| Crystal | Symmetry | System | Theory | Remark | Result |
|---|---|---|---|---|---|
| VCl3 | P-1 | - | r2SCAN+U+rVV10 | - | elastic stiffness C45 -0.2 GPa; elastic stiffness C46 1.4 GPa; elastic stiffness C56 -0.3 GPa |
| Ru3 Sc2 Ta1 | P4/mmm | - | r²SCAN | - | ε2 at 0.5 eV excluding the intraband (Drude) term 37; ε2 at 0.75 eV excluding the intraband (Drude) term 23; ε2 at 1 eV excluding the intraband (Drude) term 17; ε2 at 1.25 eV excluding the intraband (Drude) term 14; ε2 at 1.5 eV excluding the intraband (Drude) term 19; ε2 at 2 eV excluding the intraband (Drude) term 25 |
| Ba1 Bi2 O3 S3 | Cm | - | HSE06 | - | average distance from O to its 2 nearest neighbors 2.142 Å; average distance from S to its 2 nearest neighbors 2.563 Å |
| face-centered cubic Ag(100) grown on monoclinic Ba3P14(010), lattice match 3 | - | - | r2SCAN+rVV10 | - | shortest film–substrate distance 2.47 Å; dipole potential step across the interface 0.189 eV |
| CdF2 | - | sheet | LDA | - | calculated band gap Eg 3.7 eV |
| Au1 Sb2 Sc5 | Pbam | - | r²SCAN | - | average Bader volume of Sc 13.4 Å3; average Bader volume of Au 38.0 Å3; average Bader volume of Sb 39.1 Å3 |
| cubic SrN2O6(110) grown on tetragonal InGaSb2(100) [zincblende (110)] | - | - | r2SCAN+rVV10 | - | ideal work of separation 0.31 J/m²; shortest film–substrate distance 2.35 Å; dipole potential step across the interface -0.09 eV |
| BaInAlTe4 | P4/nbm | (100) surface, 12.8 Å film | HISS+SOC | - | calculated band gap Eg 2.1 eV |
| O1 S2 Tb2 | P21/c | - | r²SCAN | - | rms displacement u_rms of Tb along [100] at T = 298 K 0.076 Å; rms displacement u_rms of Tb along [010] at T = 298 K 0.074 Å; u_rms,∥c(Tb, 298 K) 0.075 Å; rms displacement u_rms of O along [100] at T = 298 K 0.078 Å; rms displacement u_rms of O along [010] at T = 298 K 0.077 Å; u_rms,∥c(O, 298 K) 0.079 Å |
| O3 Sn2 | R-3 | T/K = 600 | r2SCAN+rVV10 | - | lattice thermal conductivity (kL) 8.7 W/m-K; isotope-pure lattice thermal conductivity (LTC) 8.7 W/m-K; lattice thermal conductivity at a grain size of 100 nm 4.6 W/m-K; thermal diffusivity α (lattice only) 3.7 mm²/s; constant-volume heat capacity 2.31 MJ/(m³ K); heat-capacity-weighted anharmonic phonon linewidth as a percentage of frequency 2.6 |
| Ca2 Ir2 Zn3 | C2/m | - | r²SCAN | - | plasma energy ħω_p 3.98 eV; r.m.s. Fermi speed 5.06 ×10⁵ m/s; λ × ρ0 16.7 ×10⁻¹⁶ Ω m²; minimum unscreened plasma frequency 2.77 eV; highest plasma frequency ωp in any direction 4.92 eV; ρλ along the most favorable axis 12.5 ×10⁻¹⁶ Ω m² |
| Fe1 Ga1 Ru1 V1 | F-43m | - | r²SCAN | - | modulus of rigidity (G) 119 GPa; Young's modulus of elasticity 297 GPa; transverse contraction ratio 0.24; density ρ 9.20 g/cm³; bulk modulus 194 GPa; AU 0.03 |
| B1 Mg3 N3 | P4/mmm | magnesium-site lithium (Li_Mg) | the study of a defect (r2SCAN, against HSE06's band edges, with one trapped carrier's self-interaction removed) | - | ΔHf of the defect at EF = E_VBM + Eg/2 in its most favorable growth limit 0.48 eV |
| I6 Na2 Tc1 | R-3 | 2D sheet, 2 ML | vdW-DF3-opt1 | - | WF 5.9 eV |
| ML GaSe contacted by Cd(10-10) | - | - | r2SCAN+rVV10 with HSE06 band edges | this method failed a lab check: a barrier's change between two contacts, against spectra | n-type Schottky barrier 0.745 eV; p-type Schottky barrier 2.24 eV |
| film of rhombohedral RbTbS2(10-14) on trigonal CaMg2As2(10-11) | - | - | r2SCAN+rVV10 with HSE06 band edges | 4f levels left out | valence band offset Ev(RbTbS2) − Ev(CaMg2As2) -1.56 eV; conduction band offset Ec(RbTbS2) − Ec(CaMg2As2) -0.279 eV |
| P3 Rh1 Si3 | P21 | negative charge carriers (e⁻) | r2SCAN+SOC | - | thermoelectric power at 900 K and a carrier density of 1e+18 cm⁻³ -721 μV/K; thermoelectric power at 900 K and a carrier density of 1e+19 cm⁻³ -527 μV/K; thermoelectric power at 900 K and a carrier density of 1e+20 cm⁻³ -330 μV/K; thermoelectric power at 900 K and a carrier density of 1e+21 cm⁻³ -146 μV/K |
| C4H9Cl2F3O3PTeSb | P21/c | - | HSE06+D3(BJ) | - | lowest ω_opt(Γ) (< 0 if imaginary) 32.06 cm⁻¹ |
| Ba1 Pt2 Zn4 | I4/mmm | - | r²SCAN | - | E_form -0.4 eV/atom |
| Bi2 Ni2 Pr1 | P4/nmm | - | r²SCAN | - | density ρ 10.3 g/cm³ |
| Ba2 Mn1 O6 Ti1 | R-3m | - | r2SCAN+U | - | effective mass of electrons 14.00 m_e |
| Mg2HfZr2 | I4/mmm | - | r²SCAN | - | distance between nearest magnesium atoms 3.14 Å; distance between the nearest hafnium and zirconium atoms 3.15 Å |
| In4Sn | C2/m | - | r²SCAN | - | occupation n_5s per In atom 1.3; occupied In 5s band center relative to the Fermi level -4.48 eV; occupation n_5p per In atom 1.7; occupied In 5p band center relative to the Fermi level -3.69 eV; occupation n_5s per Sn atom 1.6; occupied Sn 5s band center relative to the Fermi level -6.50 eV |
| Hf1 Mg2 O4 | C2/m | - | r²SCAN | - | effective mass of electrons 0.55 m_e |
| film of hexagonal MnTe(0001) on cubic ZnSe(111)B, lattice match 2 | - | - | r2SCAN+rVV10 with HSE06 band edges | - | valence band offset Ev(MnTe) − Ev(ZnSe) -0.496 eV; conduction band offset Ec(MnTe) − Ec(ZnSe) -1.77 eV |
| Rh5 Ru4 | I4/mmm | - | r²SCAN | - | plasma energy ħω_p 6.17 eV; r.m.s. Fermi speed 4.60 ×10⁵ m/s; λ × ρ0 6.70 ×10⁻¹⁶ Ω m²; minimum unscreened plasma frequency 5.99 eV; highest plasma frequency ωp in any direction 6.51 eV; ρλ along the most favorable axis 5.79 ×10⁻¹⁶ Ω m² |
| Cs1 Ga1 Sb2 | C2/c | - | r2SCAN+rVV10 | - | E_form -0.4 eV/atom |
| Ga1 Pd1 Sb1 | P42/mmc | - | HSE06 | - | bandgap calculated with spin–orbit coupling (SOC) 0.00 eV |
| Ca2Au3In4 | Pnma | - | r²SCAN | - | Ca-3d N(EF) per eV per Ca atom 0.35; Au-5d N(EF) per eV per Au atom 0.078; In-5s N(EF) per eV per In atom 0.068; In-5p N(EF) per eV per In atom 0.47 |
| Cu3AuAg2Zn8 | Pm | - | r²SCAN | doubtful: the cell's symmetry or starting geometry may have kept it from a lower structure | a-axis lattice constant 7.101 Å; unit-cell parameter b 4.227 Å; lattice constant c 7.412 Å; density ρ 8.957 g/cm³; mean nearest-neighbour (NN) spacing 2.481 Å; shortest Zn–neighbor distance in the first coordination shell 2.428 Å |
| Bi3 Te1 | Pmmn | - | r2SCAN+rVV10 | - | Bi-6s N(EF) per eV per Bi atom 0.043; Bi-6p N(EF) per eV per Bi atom 0.73; Te-5s N(EF) per eV per Te atom 0.079; Te-5p N(EF) per eV per Te atom 0.24 |
| Hf3 K4 N16 Ti9 | Pm | compare: mixture | PBEsol against the same mixture relaxed again | - | PBEsol energy relative to the mixture of competing phases 35 meV atom⁻¹ |